We ran r2SCAN+U on monoclinic TaScFeO5 [Cc] and found that its volume is 11.9 Å³ per atom.

When cubic IrMoTaHf [F-43m] is calculated with DFT (r2SCAN), the plasma frequency is 3.15 eV, the rms Fermi velocity is 5.75 ×10⁵ m/s and the resistivity times mean free path is 30.3 ×10⁻¹⁶ Ω m².

When HfTiS6 [Pm] is calculated with r2SCAN+rVV10, the shear modulus is 27.7 GPa, the Young's modulus is 68.8 GPa, the Poisson ratio is 0.24, the density is 4.45 g/cm³, the hydrostatic bulk modulus is 39.2 GPa and the universal anisotropy index is 2.5.

We ran hybrid DFT (HSE06) on tetragonal Cu2Bi2O2TeSe(101) surface [P4mm] (terminated by Bi over Cu, from the bulk band edges) and found that its surface ionization energy is 3.92 eV.